Within r²SCAN+rVV10, C8H10O8 (P21/c, No. 14) is found to have an electron mass (at 7° from a) of 1.6 m_e, an electron mass (at 7° from the normal to the ab plane) of 19 m_e and an electron mass (along b) of 44 m_e. Within DFT (PBEsol), CaZn2TeO6 (R3, No. 146) is found to have a lowest optical phonon at the zone centre (negative if imaginary) of 92.63 cm⁻¹, a mean electronic relative permittivity of 4.251, a long-wavelength refractive index (mean over directions) of 2.062 and a birefringence (extraordinary less ordinary index) of -0.043. Within r²SCAN+rVV10, C17H21N (P-1) is found to have an elastic constant (C44) of 4.0 GPa, an elastic constant (C55) of 6.4 GPa, an elastic constant (C66) of 6.2 GPa, an elastic constant (C14) of 0.5 GPa, an elastic constant (C15) of 0.2 GPa and an elastic constant (C16) of 1.6 GPa. Sr3Ce2ThP6 (C2/m, No. 12) was studied in HSE06 hybrid DFT, where its calculated least direct gap equals 1.36 eV, its calculated band gap with spin-orbit coupling equals 1.08 eV and its calculated least direct gap with spin-orbit coupling equals 1.26 eV.